First-principles data

Crystal; Space group; Method; E_form [eV per atom]
tetragonal PdNi9Sb2; #123; DFT (r2SCAN); -0.04
Pd6Al5; Immm; DFT (r2SCAN); -0.82
Ca3La; P4/nmm; DFT (r2SCAN); 0.01
monoclinic AgNaO2; #12; DFT (PBEsol); -0.75
wolframite-type indium orthotantalate; -; hybrid DFT (HSE06); -2.45
orthorhombic Ag3CuCs4O4; #42; DFT-LDA; -0.93
trigonal Zn2CaP2; #164; DFT (r2SCAN); -0.85
rhombohedral Sn2Ti6ZrSi2; #160; DFT (PBEsol); -0.54
tetragonal Zn3Pt2Rh; #123; BEEF-vdW; -0.50
tetragonal MnCrV4; #123; DFT (PBEsol); -0.17
orthorhombic AlPd3Ba3; #63; DFT (r2SCAN); -0.58
trigonal Sr2BaBr6; #162; DFT (r2SCAN); -2.41